r2SCAN gives YAuSn (P63mc) a rate of change of the top mode's frequency with pressure of 3.2 cm-1/GPa, a Grüneisen constant of the highest-frequency vibration of 1.48, a smallest Gruneisen parameter of phonon modes at 50 cm-1 and above of 1.48 and a bulk modulus (K) of 84 GPa.
r2SCAN gives D024 TiPt3 (P63/mmc) a rate of change of the top mode's frequency with pressure of 2.0 cm-1/GPa, a Grüneisen constant of the highest-frequency vibration of 2.10, a smallest Gruneisen parameter of phonon modes at 50 cm-1 and above of 1.9 and a bulk modulus (K) of 258 GPa.
r2SCAN gives AlB2-type YSi2 a rate of change of the top mode's frequency with pressure of 9.2 cm-1/GPa, a Grüneisen constant of the highest-frequency vibration of 1.99, a smallest Gruneisen parameter of phonon modes at 50 cm-1 and above of 1.63 and a bulk modulus (K) of 90 GPa.
r2SCAN predicts that cubic ordered Hf0.25Zr0.75C (#221) has a rate of change of the top mode's frequency with pressure of 2.9 cm-1/GPa, a Grüneisen constant of the highest-frequency vibration of 1.21, a smallest Gruneisen parameter of phonon modes at 50 cm-1 and above of 1.21 and a bulk modulus (K) of 234 GPa.
r²SCAN+rVV10 predicts that tetragonal Ga2TeS2 (#109) has a rate of change of the top mode's frequency with pressure of 9.6 cm-1/GPa, a Grüneisen constant of the highest-frequency vibration of 0.80, a smallest Gruneisen parameter of phonon modes at 50 cm-1 and above of -1.4 and a bulk modulus (K) of 33 GPa.
r2SCAN gives rhombohedral BaHf(BO3)2 (#167) a rate of change of the top mode's frequency with pressure of 7.2 cm-1/GPa, a Grüneisen constant of the highest-frequency vibration of 0.50, a smallest Gruneisen parameter of phonon modes at 50 cm-1 and above of -3.3 and a bulk modulus (K) of 88 GPa.
r2SCAN gives orthorhombic zinc beryllium oxide (Zn3BeO4) (#31) a rate of change of the top mode's frequency with pressure of 7.6 cm-1/GPa, a Grüneisen constant of the highest-frequency vibration of 1.74, a smallest Gruneisen parameter of phonon modes at 50 cm-1 and above of -1.3 and a bulk modulus (K) of 166 GPa.
r2SCAN gives rhombohedral CdGa4P4S (#160) a rate of change of the top mode's frequency with pressure of 5.2 cm-1/GPa, a Grüneisen constant of the highest-frequency vibration of 1.10, a smallest Gruneisen parameter of phonon modes at 50 cm-1 and above of -0.7 and a bulk modulus (K) of 81 GPa.
r2SCAN gives Zr5Ni4Al (P4/m) a rate of change of the top mode's frequency with pressure of 3.2 cm-1/GPa, a Grüneisen constant of the highest-frequency vibration of 1.54, a smallest Gruneisen parameter of phonon modes at 50 cm-1 and above of -0.3 and a bulk modulus (K) of 140 GPa.
r2SCAN gives hexagonal zirconium aluminum telluride (Zr6AlTe2) (#189) a rate of change of the top mode's frequency with pressure of 4.0 cm-1/GPa, a Grüneisen constant of the highest-frequency vibration of 1.07, a smallest Gruneisen parameter of phonon modes at 50 cm-1 and above of 1.01 and a bulk modulus (K) of 113 GPa.
r2SCAN gives Fe3Ge (Fm-3m) a rate of change of the top mode's frequency with pressure of 2.7 cm-1/GPa, a Grüneisen constant of the highest-frequency vibration of 1.48, a smallest Gruneisen parameter of phonon modes at 50 cm-1 and above of 1.48 and a bulk modulus (K) of 155 GPa.
r2SCAN predicts that rhombohedral silver bismuth indium sulfide (AgBiIn4S8) (#160) has a rate of change of the top mode's frequency with pressure of 7.7 cm-1/GPa, a Grüneisen constant of the highest-frequency vibration of 1.52, a smallest Gruneisen parameter of phonon modes at 50 cm-1 and above of 0.3 and a bulk modulus (K) of 67 GPa.